Calculated properties

Crystal; Symmetry; Theory; Remark; Result
tetragonal HgCuAgGeTe4; I-4, no. 82; r2SCAN+rVV10; -; magnetic moment 0.00 μB/formula unit
Na3Mg2SbS6; C2/m; DFT-r2SCAN; -; net moment 0.00 μB/formula unit
orthorhombic Au3AgPd2Cr2; Fmmm, no. 69; BEEF-vdW; another spin order may be lower; magnetic moment per formula unit 8.64 μB
γ-Al12Mg17; -; DFT-r2SCAN; -; total magnetic moment 0.00 μB per formula unit
hexagonal Li7N2F; P6_3mc, no. 186; DFT-r2SCAN; -; net magnetisation 0.00 μB per formula unit
rhombohedral FeYO3; R-3c, no. 167; r2SCAN+SOC; other calculations of this phase find no net moment; net moment per formula unit 4.97 μB
monoclinic TlNa3F6; C2/m, no. 12; DFT-r2SCAN; -; magnetic moment 0.00 μB/formula unit
orthorhombic MgCu2S2; Ibam, no. 72; HSEsol; -; net magnetic moment 0.00 μB per formula unit
tetragonal Fe4CaB4; P4_2/n, no. 86; r2SCAN+rVV10; -; magnetic moment per formula unit 0.00 μB
cubic double perovskite MoMnSr2O6; -; DFT (LDA); other calculations of this phase find no net moment; net moment m per formula unit 3.26 Bohr magnetons
EuGe2; P-3m1; DFT-r2SCAN; -; net magnetisation 0.00 μB per formula unit
orthorhombic V2Ti5B6C3; Cmmm, no. 65; DFT-r2SCAN; -; magnetic moment 0.00 μB/formula unit